Simulation summary

Crystal; Space group; Method; Unit cell volume [Å³]; Number of formula units Z
AsHfNb2; Cmcm; r2SCAN; 293.6; 4